| formula | symmetry | case | measured | functional | remark | result |
|---|---|---|---|---|---|---|
| LaRhIn₂ | Cmcm, no. 63 | - | - | r2SCAN | - | resistivity times mean free path along worst axis 22.0 ×10⁻¹⁶ Ω m² |
| Ag₂MgGaF₇ weberite | - | - | - | HSE06 | - | computed least direct gap 3.86 eV; computed band gap with spin-orbit coupling 3.74 eV |
| Cr₃SnS₈ | R3̄m, no. 166 | - | - | r2SCAN | - | states at Fermi level with spin-orbit coupling 0.57 per eV per atom |
| KTl₃U₂S₆ | C2/m, no. 12 | - | - | r²SCAN+rVV10 | - | distance to the next valence band of its spin 0.26 eV |
| K₄La₃NpSe₈ | R3̄m, no. 166 | - | - | r²SCAN+rVV10 | - | vibrational free energy (50 K) 21 meV/atom; vibrational free energy (100 K) 15 meV/atom; vibrational free energy (200 K) -11 meV/atom; vibrational free energy (298 K) -48 meV/atom; vibrational free energy (600 K) -207 meV/atom; vibrational free energy (1000 K) -478 meV/atom |
| In₂SnS₅ | P1, no. 1 | - | - | SCAN | - | computed band gap 1.85 eV |
| ordered In₀.₅Al₀.₅CrO₃ | R3, no. 146 | temp. 600 K | - | r²SCAN+U | - | lattice thermal conductivity (a) 6.8 W/(m K); lattice thermal conductivity (b) 6.8 W/(m K); lattice thermal conductivity (c) 6.9 W/(m K) |
| ZrPt5Ag2 | I4/mmm | on the lattice of ZrPt5Cu2 | - | LDA | - | computed band gap 0.00 eV |
| NaErO₂ | R3̄m, no. 166 | - | - | r²SCAN shifted to the HSE06 gap | 4f levels left out | onset of direct absorption at 1 per μm 5.90 eV; computed onset above band gap 0.02 eV; onset of direct absorption at 10 per μm 6.53 eV; direct absorption at 589 nm 0.00 per μm; efficiency of an ideal solar cell 0.5 μm thick by direct absorption 0.0 % |
| LaMg₅Ru₂ | P4₂/ncm, no. 138 | - | - | r2SCAN | - | electrons per atom (filled shells, La 5d) 2.7; band centre from the Fermi level (filled shells, La 5d) -2.35 eV; electrons per atom (filled shells, La 4f) 0.4; band centre from the Fermi level (filled shells, La 4f) -1.34 eV; electrons per atom (filled shells, Ru 4d) 7.9; band centre from the Fermi level (filled shells, Ru 4d) -1.92 eV |
| TaRu3 | Pm-3m | - | - | SevenNet-0 (machine-learned potential) | - | highest zone-centre vibration of the computed cell 230.8 cm⁻¹ |
| ScNiGa₂ | Cmcm, no. 63 | (112) facet, spin polarization neglected | - | r2SCAN | - | work function 4.28 eV |
| La₆MgGe₂S₁₄ | P3, no. 143 | p-type carriers | - | HSE06+SOC | - | Seebeck coefficient at 300 K (doping 1e+18 per cm³) 471 μV/K; Seebeck coefficient at 300 K (doping 1e+19 per cm³) 278 μV/K; Seebeck coefficient at 300 K (doping 1e+20 per cm³) 119 μV/K; Seebeck coefficient at 300 K (doping 1e+21 per cm³) 33 μV/K |
| Ti₅Si₂Bi₂ | Cmce, no. 64 | - | - | r2SCAN | - | states at the Fermi level 0.75 per eV per atom |
| PtGeS4 | C2/m | - | - | r²SCAN+rVV10 | - | energy above hull 12 meV/atom; cohesive energy 4.18 eV/atom; density 5.61 g/cm³; formation energy with spin-orbit coupling -0.432 eV/atom |
| WPd₁₂Al₃ | P4/mmm, no. 123 | - | - | r2SCAN | - | permittivity at 633 nm (ε1) -6.8; permittivity at 633 nm (ε2) 34 |
| Ti₄CSb₂ | Pbam, no. 55 | - | - | r2SCAN | - | nearest neighbours (Ti–C) 2.05 Å; nearest neighbours (Ti–Sb) 2.74 Å |
| AuSe (gold monoselenide) | C2/m, no. 12 | - | formation enthalpy = -3.9 kJ/mol (β, 298 K) | r²SCAN+D3 | - | formation energy -0.10 eV/atom |
| orthorhombic yttrium orthochromite | - | temp. 300 K | - | r²SCAN+U | - | lattice thermal conductivity within one 100 nm grain (a) 5.6 W/(m K); lattice thermal conductivity within one 100 nm grain (b) 5.9 W/(m K); lattice thermal conductivity within one 100 nm grain (c) 5.6 W/(m K) |
| ScSi contact on Si(110), with P segregation | - | - | - | r2SCAN | - | interface energy 0.68 J/m² |
| Y₄SiSeS₂ | P2/m, no. 10 | - | - | r2SCAN | - | permittivity at 633 nm (ε1) 3.1; permittivity at 633 nm (ε2) 6.1 |
| YCo₆Ge₆ | Immm, no. 71 | - | - | r2SCAN | - | states at the Fermi level per eV per atom of its element (Y 4d) 0.16; states at the Fermi level per eV per atom of its element (Co 3d) 0.31; states at the Fermi level per eV per atom of its element (Ge 4s) 0.006; states at the Fermi level per eV per atom of its element (Ge 4p) 0.086 |
| Sc₆Ga₂Al | Immm, no. 71 | - | - | r2SCAN | - | permittivity at 633 nm (ε1) -3.9; permittivity at 633 nm (ε2) 17 |
| verneite (Na₂Ca₃Al₂F₁₄) | - | - | - | r2SCAN | - | formation energy -3.89 eV/atom |
| m-hafnium dioxide | - | chromium interstitial (Crᵢ) | - | HSE06 | - | emission width at 300 K (electron capture at charge +3) 0.77 eV |
| Ca₂ZrPt₃Ge₄ | P4̄m2, no. 115 | - | - | r2SCAN | - | interband ε2 (3 eV) 9.8; interband ε2 (5 eV) 7.9 |
| Ta₂Ru | P3̄m1, no. 164 | - | - | r2SCAN | - | bulk modulus 250 GPa |
| Cu₂(SeH)Se | C2/m, no. 12 | - | - | r²SCAN+rVV10 | - | width of hyperbolic range 0.00 eV; mean interband ε2 from 800 to 2500 nm 14 |
| Co₁₀Ge₃O₁₆ | R3̄m, no. 166 | - | - | r²SCAN+U+rVV10 | - | net magnetic moment 0.41 μB/atom |
| GeAsP | P2₁, no. 4 | - | - | r²SCAN+SOC | The undoped crystal's own electrons and holes change the coefficient by 10 μV/K or more up to 10¹⁸ per cm³ at 900 K, and the second set's often at heavier doping and lower temperature too. Those values hang on the gap, and on giving electrons and holes the same relaxation time. r2SCAN usually makes a gap too narrow. HSE06 gives these bands a gap of 1.42 eV | undoped Seebeck coefficient (600 K) -241 μV/K; undoped Seebeck coefficient (900 K) -171 μV/K |
| YIr₂B₂C | I4/mmm, no. 139 | - | - | r2SCAN | - | nearest neighbours (B–C) 1.50 Å; nearest neighbours (Ir–B) 2.20 Å; nearest neighbours (Y–C) 2.67 Å |
| CaLa₂CoSn | P4/mmm, no. 123 | - | - | r2SCAN | - | bulk modulus 48 GPa |